Calculated properties

r2SCAN with HSE06 band edges run on scandium tungstate [Pbcn], F_O, 8d site (0.17, 0.36, 0.2) finished: transition level ε(+1/0) measured from the VBM = 4.24 eV, transition level ε(+1/0) measured down from the CBM = 1.51 eV, transition level ε(0/-1) measured from the VBM = 5.31 eV
r2SCAN run on ZnIrNb [Cmcm] finished: computed E_gap = 0.00 eV
r2SCAN run on Ba₂HTeO₆ [P1] finished: E(VB) − E(VB−1) in the spin channel of the valence-band maximum = 0.04 eV
LAK run on Pb10TeSSe8 [P-1] (remark: doubtful) finished: average electron effective mass = 0.18 m0